Calculated properties

PtPd$_{5}$GeSi$_{2}$(010) slab in Amm2, 11.2 Å thick layer | PBEsol+DMFT | γ$_{el}$ 5.076 mJ/(mol K²)
PdRhTe$_{6}$ in R$\bar{3}$ | r2SCAN+rVV10 | E_above_hull 87 meV atom⁻¹ | cohesive energy (E$_{coh}$) 3.39 eV per atom | density of states at the Fermi level 0.53 per eV per atom | band-structure Sommerfeld coefficient γ$_{band}$ 10.00 mJ/(mol K²) | volumetric mass density 8.05 g/cc | formation energy E$_{f}$ calculated with spin–orbit coupling (SOC) -0.233 eV per atom
LaAgMgSe$_{3}$ in Pnma | PET-MAD, harmonic, on a structure that the potential relaxed and DFT didn't | upper edge divided by lower edge of the lowest-frequency gap in the phonon spectrum computed with a machine-learning force field (1 without a gap) 1 | MLIP zero-point energy E$_{ZPE}$ 23.4 meV atom⁻¹ | vibrational entropy at 298 K from a machine-learning potential 244.2 J/(mol K)
LaNi$_{6}$Ge$_{4}$ in P$\bar{6}$m2 | r²SCAN | E_above_hull 42 meV atom⁻¹ | cohesive energy (E$_{coh}$) 4.74 eV per atom | density of states at the Fermi level 0.59 per eV per atom | band-structure Sommerfeld coefficient γ$_{band}$ 15.3 mJ/(mol K²) | volumetric mass density 8.44 g/cc